Simulation summary

With r2SCAN meta-GGA, we obtain for Sc12Co6In in Im-3 a largest atomic moment of 0.80 μB, a magnetisation of 0.03 T, a size of the spin polarisation at Fermi level of 34 % and a lead of parallel spins over the best other order of 12 meV per magnetic atom.

Calculations on a (011̄2)-oriented surface of TiBr₂ (titanium dibromide) in P3̄m1 (top layer Br, then Ti) with r2SCAN+U+rVV10 yield a moment within spheres of topmost atoms (Ti) of 1.60 μB.

With PBEsol+SOC, we obtain for Al₉HfSc₂ in P4/mmm a plasma energy of 5.4 eV, a root mean square Fermi speed of 0.73 ×10⁶ m/s, a coupling weighted logarithmic mean phonon energy of 25 meV, a coupling weighted root mean square phonon energy of 29 meV, a lambda times mean square phonon energy of 220 meV² and a phonon energy below which half of lambda lies of 30 meV.

Calculations on Cl₆CsFeY in C2 with r2SCAN+U+rVV10 yield a formation energy of -2.09 eV/atom.

Calculations on FeSnW in F4̄3m with HSE06 hybrid DFT yield a calculated band gap of 0.87 eV.

Calculations on As₃Ga₅Se₃ in Pmm2 with r2SCAN+rVV10 yield a highest phonon frequency of 299 cm-1, a highest longitudinal phonon frequency at gamma of 299 cm-1, a mean phonon frequency of 173 cm-1, a Debye temperature of the mean phonon frequency of 331 K, a widest phonon gap of 0 cm-1 and a zero point energy of 32.1 meV/atom.

Calculations on Co₆NbTi in Fm3̄m with HSE06 hybrid DFT (remark: doubtful: it includes the strain energy of another functional's geometry) yield a formation energy of 0.24 eV/atom.

Calculations on Ca₅Cu₂ in C2/c with r2SCAN meta-GGA yield a mean Bader charge (Ca) of 1.12 e and a mean Bader charge (Cu) of -2.81 e.